Calculated properties

orthorhombic LaAsTe (001) on pyrochlore La2Zr2O7 (110) by r2SCAN+rVV10 with HSE06 band edges -> ΔEv (film relative to the substrate) 3.24 eV, ΔEc (film relative to the substrate) -1.85 eV
Ge/ZnSe interface, strained to Ge (110) by HSE06 with spin–orbit coupling (remark: this method failed a lab check: barrier for electrons) -> ΔEc (second layer relative to the first layer) 0.048 eV; vs expt.: the interface of Ge with ZnSe: conduction band offset = 0.51 eV (ZnSe's edge is the higher, average of several measurements, amorphous and crystalline Ge, photoemission)
CoGa4Ni2 (#139) by r2SCAN -> plasma frequency ωp 5.98 eV, root-mean-square Fermi velocity 6.75 ×10⁵ m/s, product of electrical resistivity ρ and carrier mean free path λ 9.91 ×10⁻¹⁶ Ω m², minimum unscreened plasma frequency 5.74 eV, largest intraband plasma frequency 6.44 eV, ρλ product along the best axis 8.53 ×10⁻¹⁶ Ω m²
Be3S2Se2Zn (#160) by PBEsol -> wavenumber of the lowest-lying optical phonon at the Brillouin zone centre (negative if imaginary) 58.88 1/cm, relative permittivity εr (electronic contribution, averaged over directions) 6.026, direction-averaged n(0) 2.455, linear birefringence (e-ray index minus o-ray index) 0.018
amorphous Si93Al7 oxynitride with 91% N by r2SCAN+rVV10 (remark: a learned potential made the glass) -> mass density 3.02 g/cm^3
F6NbV (#225) by r2SCAN+U -> cell volume per atom 16.4 Å^3/atom
B6CoY2 (#55) by r2SCAN -> worst-axis resistivity scaling figure of merit ρ0 × λ 143 ×10⁻¹⁶ Ω m²
Ba2CaN4W (#59) by r2SCAN -> mean Ba Bader volume 26.2 Å3, mean Ca Bader volume 14.3 Å3, mean W Bader volume 13.0 Å3, mean N Bader volume 18.9 Å3
S2Se2TaW (#187) by r2SCAN+D3(BJ) -> wavenumber of the lowest-lying optical phonon at the Brillouin zone centre (negative if imaginary) 21.65 1/cm
PtTe5 (#10) by r2SCAN+rVV10 -> width of the hyperbolic region 0.00 eV, interband ε2 averaged over 800–2500 nm 55
luzonite Ga3AlAs4 (P-43m) by r2SCAN -> average Ga vibrational frequency ωav 175 1/cm, average Al vibrational frequency ωav 307 1/cm, average As vibrational frequency ωav 184 1/cm
CoFeIr2 (#99) by r2SCAN -> min(E_non-FM) − EFM -44 meV per magnetic atom
Cs2CuPS4 (#70) by r2SCAN+rVV10 -> dNN(P–S) 2.06 Å, dNN(Cu–S) 2.34 Å, dNN(Cs–S) 3.48 Å
Ni2Sb2Tb (#129) by r2SCAN -> orbital-resolved DOS at EF for Tb 5d (eV⁻¹ per Tb atom) 0.43, orbital-resolved DOS at EF for Ni 3d (eV⁻¹ per Ni atom) 0.43, orbital-resolved DOS at EF for Sb 5s (eV⁻¹ per Sb atom) 0.031, orbital-resolved DOS at EF for Sb 5p (eV⁻¹ per Sb atom) 0.24
PRbZn (#194) by LDA -> wavenumber of the lowest-lying optical phonon at the Brillouin zone centre (negative if imaginary) 58.37 1/cm
AsOSbSr4 (#107), Sb vacancy defect by DD-RSH-CAM -> (2+/3+) charge transition level above the VBM 0.02 eV, (2+/3+) charge transition level below the CBM 1.93 eV, (+/2+) charge transition level above the VBM 0.81 eV, (+/2+) charge transition level below the CBM 1.14 eV, (0/+) charge transition level above the VBM 1.94 eV, (0/+) charge transition level below the CBM 0.01 eV
Ca2ZrTiN4 (P2/m), (31-1) surface, ending in Ca2ZrTiN4 over Ca2ZrTiN4, from the bulk band edges by HSE06 -> surface IP 3.20 eV
Ge2TiV5 (#115), pressurized to 12 GPa by PBEsol -> electronic DOS in a window of about ±0.2 eV centered on the Fermi energy 1.397 states/eV per atom
AsNaS2 (#14) by vdW-DF2 -> a-axis length 5.903 Å, cell length b 11.803 Å, c 5.805 Å, lattice angle β 88.57 deg
LaCu9Al2 (I41/amd) by r2SCAN -> colour parameter L* 82, CIE a* 7, color parameter b* 6, colour coordinate C* (CIELAB) 9
BaF2O7Si2Y2 (#2), F vacancy defect, most favourable growth environment for this defect, position 2i, (x, y, z) = (0.35, 0.48, 0.07) by r2SCAN with HSE06 band edges (remark: further charges may be stable) -> formation energy in the +1 charge state with the Fermi level at the valence band maximum -3.79 eV, formation energy in the 0 charge state with the Fermi level at the valence band maximum 1.56 eV, formation energy in the -1 charge state with the Fermi level at the valence band maximum 7.70 eV
AgHfO5P (#15) by r2SCAN (remark: without LO-TO splitting) -> highest phonon wavenumber at q = 0 (without LO–TO splitting) 1078 1/cm
double perovskite NiO6RuY2, 300 K by r2SCAN+U -> phonon thermal conductivity 6.5 W/mK, lattice contribution to thermal conductivity in the isotopically pure limit 6.5 W/mK, κL at 100 nm grain size 4.3 W/mK, lattice thermal diffusivity 2.3 mm²/s, CV 2.89 MJ/(m³ K), heat-capacity-weighted mean anharmonic linewidth relative to frequency (%) 1.9
wurtz-stannite CdLi2S4Si, Li-on-Si antisite defect, growth conditions giving the lowest defect formation energy by r2SCAN with HSE06 band edges -> formation energy with the Fermi level at midgap 2.46 eV
F6GeK2 (#164), self-trapped hole polaron by r2SCAN -> E_trap 1.75 eV, energy level above the valence band maximum 4.30 eV, energy cost of the lattice distortion 2.55 eV
CaInOSr2 (#123) by r2SCAN+rVV10 -> modulus of rigidity (G) 32.6 GPa, Young's modulus 79.4 GPa, Poisson ratio 0.22, ρ 4.40 g/cm^3, K 46.3 GPa, elastic anisotropy (universal index) 0.53
AgAsO3 (C2/m), (110) surface, 16.3 Å film by HSE06 -> theoretical Eg (direct) 2.168 eV
Fe2PrSi2 (#139) by r2SCAN -> local magnetic moment on Fe excluding 4f moments 2.68 μB, local magnetic moment on Si excluding 4f moments -0.07 μB
tetragonal CeC2 (I4/mmm), C migration by the interstitial mechanism, path: the easiest by r2SCAN on a learned potential's paths -> E_mig 0.37 eV
Ge4SSe3(001) surface (#2) by r2SCAN+rVV10 -> surface IP 5.03 eV
C20H20N6O8Zn (P-1) by r2SCAN+rVV10 -> me* 8.00 mₑ
CaISeTl (#160) by r2SCAN+rVV10 -> energy above hull (E_hull) 79 meV per atom, cohesive energy per atom 3.63 eV atom⁻¹, ρ 5.59 g/cm^3, E_form (SOC) -1.410 eV atom⁻¹